- Rh5HfP (P4/mmm): DFT-r2SCAN average Bader volume per Hf atom 11.7 Å³, average Bader volume per Rh atom 15.8 Å³, average Bader volume per P atom 11.6 Å³
- Ni7Mg3As4 (C2/m): DFT-r2SCAN average Bader volume per Mg atom 5.6 Å³, average Bader volume per Ni atom 13.6 Å³, average Bader volume per As atom 20.0 Å³
- Ca7RuN6 (Pbcn): DFT-r2SCAN average Bader volume per Ca atom 13.5 Å³, average Bader volume per Ru atom 14.2 Å³, average Bader volume per N atom 19.2 Å³
- V2SnPbO8 (C2/m): DFT-r2SCAN average Bader volume per Pb atom 22.2 Å³, average Bader volume per Sn atom 9.8 Å³, average Bader volume per V atom 7.7 Å³, average Bader volume per O atom 16.5 Å³